## Pd2InF8 (space group C2/m)
PET-MAD-S 1.6 (machine-learned potential) results
lowest Γ-point phonon frequency excluding acoustic modes (imaginary reported as negative): 68.31 cm-1